[PBE] LaRh2Ge2 (space group I4/mmm, tetragonal): total spin moment = 0.00 μB/formula unit
[r2SCAN] Na2HgF4 (space group Pnma): magnetic moment per formula unit = 0.00 μB
[r2SCAN] Li5AlO4 (space group Ccc2, orthorhombic): total magnetic moment = 0.00 μB/formula unit
[r2SCAN] Ba6Zn2Al (space group Immm, orthorhombic): total spin moment per formula unit = 0.54 μB
[r2SCAN] BiRuF6 (space group R-3, rhombohedral) (remark: other calculations of this phase find no net moment): magnetic moment = 1.00 μB per formula unit
[r2SCAN] CaCo3Si2 (space group Imma, orthorhombic): net magnetic moment per formula unit = 0.00 μB
[r2SCAN+rVV10] Cu4MnCdSn2S8 (space group Amm2) (remark: another spin order may be lower): magnetic moment = 5.00 μB/formula unit
[r2SCAN] BiSbS3 (space group Pnma, orthorhombic): magnetic moment per formula unit = 0.00 μB
[r2SCAN+U] RbNpF6 (space group R-3, rhombohedral): net moment per formula unit = 2.0 μB
[r2SCAN+rVV10] BiSbS (space group P4/nmm): magnetic moment = 0.00 μB/formula unit
[PBEsol] Hf2CrIr (space group P4/mmm, tetragonal): total spin moment = 0.82 μB/formula unit
[r2SCAN] Hf3Os (space group I-42m, tetragonal): magnetic moment = 0.00 μB per formula unit
[r2SCAN] KNi3Bi5 (space group P6/mmm): magnetic moment = 0.00 μB per formula unit
[HSE06] Sr3AlSbO7 (space group I4mm, tetragonal): magnetic moment = 0.00 μB per formula unit
[r2SCAN+rVV10] CuS (space group P-3m1, trigonal): net magnetic moment = 0.00 μB per formula unit
[PBEsol] Cr3W3B8 (space group P-1, triclinic) (remark: another spin order may be lower): net magnetic moment = 0.7 μB/formula unit